First-principles data

F$_4$KSc (P4/mmm, tetragonal), on the lattice of ScAgF4; DFT-PBEsol; wavenumber of the lowest-lying optical phonon at the Brillouin zone centre (negative if imaginary) 154.1 cm⁻¹; relative permittivity ε$_r$ (electronic contribution, averaged over directions) 2.559; polarization-averaged long-wavelength refractive index 1.600; refractive index difference n$_e$ − n$_o$ -0.062
CoCrS$_2$ (P$\bar{4}$m2, tetragonal); r2SCAN+rVV10; interband part of Im ε(ω) at a photon energy of 0.5 eV 6.8; interband part of Im ε(ω) at a photon energy of 0.75 eV 4.7; interband part of Im ε(ω) at a photon energy of 1 eV 9.0; interband part of Im ε(ω) at a photon energy of 1.25 eV 11; interband part of Im ε(ω) at a photon energy of 1.5 eV 7.7; interband part of Im ε(ω) at a photon energy of 2 eV 7.7
ordered In$_{0.5}$Ga$_{0.5}$As (101) surface (I$\bar{4}$2d, tetragonal), outermost layer half a plane of As, subsurface Ga, from the bulk band edges; r2SCAN+rVV10; CBM depth below vacuum 4.3 eV
In$_4$RhY$_5$ (P4/mmm, tetragonal); DFT-r2SCAN; average QTAIM charge of Y 1.43 e; average QTAIM charge of Rh -1.90 e; average QTAIM charge of In -1.32 e
P$_4$SiTl$_2$Zn (I$\bar{4}$2m, tetragonal); DFT-PBEsol; wavenumber of the lowest-lying optical phonon at the Brillouin zone centre (negative if imaginary) 54.31 cm⁻¹
BrClHY (R3m, rhombohedral); r2SCAN+rVV10 shifted to the HSE06 gap; RI at 589 nm (polarization ⊥ c) 2.10; refractive index along the c axis at 589 nm 2.00
Ge$_3$IrLa$_2$ (P6/mmm, hexagonal); DFT-r2SCAN; N(E$_F$) 0.45 per eV per atom
CuHf$_3$Zn$_2$ (P4/mmm, tetragonal); DFT-r2SCAN; interband part of Im ε(ω) at a photon energy of 0.5 eV 39; interband part of Im ε(ω) at a photon energy of 0.75 eV 33; interband part of Im ε(ω) at a photon energy of 1 eV 30; interband part of Im ε(ω) at a photon energy of 1.25 eV 26; interband part of Im ε(ω) at a photon energy of 1.5 eV 23; interband part of Im ε(ω) at a photon energy of 2 eV 24